Computed values

* LiPd₂In in Fm3̄m, no. 225: OFR2 unit-cell volume 244.3 Å³, number of atoms in the cell 16, volume per atom 15.27 Å³
* Zr₂Au₄Cd₃ in P3̄m1, no. 164: HSEsol unit-cell volume 169.1 Å³, number of formula units Z 1, volume per atom 18.79 Å³
* CsAuUSe₃ in Cmcm, no. 63: r²SCAN+rVV10 unit-cell volume (24 atoms) 711.1 Å³
* VPd₃ in Fmmm, no. 69: MACE-MPA-0 (machine-learned potential) unit-cell volume (Z = 4) 237.2 Å³, volume per atom 14.82 Å³
* Gd₃Mg₂Si₃O₁₁N in I4̄, no. 82: r2SCAN unit-cell volume (160 atoms) 1806 Å³
* HfThF8 in I-4m2: r2SCAN unit-cell volume (20 atoms) 278.7 Å³
* Co₂NiGa in P4/mmm, no. 123: GAM unit-cell volume (4 atoms) 46.85 Å³, volume per atom 11.71 Å³
* Ag₃Cu₂Al₂ in R3m, no. 160: PBEsol unit-cell volume (hexagonal axes) 312.4 Å³, number of atoms in the cell 21
* Ir₇Al in Fm3̄m, no. 225: PBEsol unit-cell volume (Z = 4) 446.7 Å³
* InGeTe₃ in R3̄, no. 148: r²SCAN+rVV10 unit-cell volume (hexagonal axes, Z = 6) 954.6 Å³
* CuAu-ordered Ga₀.₅Al₀.₅N: r2SCAN unit-cell volume 43.60 Å³, number of atoms in the cell 4
* Sc₄NiPd₂Ag in R3̄m, no. 166: r2SCAN unit-cell volume (hexagonal axes, 24 atoms) 427.9 Å³, volume per atom 17.83 Å³